Computed values

According to DFT-r2SCAN, AgZrGe2O7 (space group C2) has an E_hull of 73 meV per atom, a cohesive energy of 5.27 eV atom⁻¹ and a mass density of 5.16 g/cc. At the DFT-r2SCAN level, AgI3O8 (space group I-4) shows an E_hull of 0.0 meV per atom, a cohesive energy of 2.71 eV atom⁻¹, a mass density of 5.22 g/cc and an E_form (SOC) of -0.249 eV atom⁻¹. At the DFT-r2SCAN level, Y6TcO12 (space group R-3) shows an E_hull of 6 meV per atom, a cohesive energy of 6.83 eV atom⁻¹ and a mass density of 5.35 g/cc. According to r2SCAN+rVV10, Ge3N4Sr8 (space group Cc) has an E_hull of 0.0 meV per atom, a cohesive energy of 3.93 eV atom⁻¹ and a mass density of 4.28 g/cc. At the DFT-r2SCAN level, Bi2CuO6Ti (space group P21/c) shows an E_hull of 88 meV per atom, a cohesive energy of 4.76 eV atom⁻¹, a mass density of 8.45 g/cc and an E_form (SOC) of -1.637 eV atom⁻¹. At the r2SCAN+U level, Ag2CuF4 (space group Cmmm) shows an E_hull of 54 meV per atom and a mass density of 5.26 g/cc. According to DFT-r2SCAN, Ba3ScGa2O8 (space group C2/m) has an E_hull of 60 meV per atom, a cohesive energy of 5.49 eV atom⁻¹ and a mass density of 5.54 g/cc. At the DFT-r2SCAN level, CeIn2O8W (space group Cmmm) shows an E_hull of 41 meV per atom, a cohesive energy of 5.72 eV atom⁻¹, a mass density of 7.19 g/cc and an E_form (SOC) of -2.427 eV atom⁻¹. Experiment gives CuO4W (P-1) a density of 7.79 g/cm³ (distorted wolframite, single crystal, X-ray density, X-ray diffraction). At the r2SCAN+U level, CuO4W (space group P-1) shows an E_hull of 47 meV per atom and a mass density of 7.09 g/cc. According to r2SCAN+rVV10, Cs2I6Pa (space group Fm-3m) has an E_hull of 0.0 meV per atom, a cohesive energy of 3.42 eV atom⁻¹, a mass density of 4.99 g/cc and an E_form (SOC) of -1.502 eV atom⁻¹. According to DFT-r2SCAN, H9ReSr (space group P63/mmc) has an E_hull of 0.0 meV per atom, a cohesive energy of 3.08 eV atom⁻¹, a mass density of 4.70 g/cc and an E_form (SOC) of -0.313 eV atom⁻¹. At the r2SCAN+U level, CeCu3F12Rb2 (space group R-3m) shows an E_hull of 51 meV per atom and a mass density of 4.22 g/cc. At the r2SCAN+rVV10 level, La4N2Te3 (space group C2/c) shows an E_hull of 29 meV per atom, a cohesive energy of 5.68 eV atom⁻¹, a mass density of 6.21 g/cc and an E_form (SOC) of -1.894 eV atom⁻¹. At the r2SCAN+rVV10 level, LaNdRb2S4 (space group P2/m) (remark: 4f levels left out) shows an E_hull of 1 meV per atom and a mass density of 4.07 g/cc. At the r2SCAN+U level, CdCr2O6Sn (space group R3) shows an E_hull of 75 meV per atom, a mass density of 6.47 g/cc and an E_form (SOC) of -1.995 eV atom⁻¹. According to r2SCAN+rVV10, Br6Cu2Tc (space group R-3) has an E_hull of 0.0 meV per atom, a cohesive energy of 3.12 eV atom⁻¹ and a mass density of 5.18 g/cc.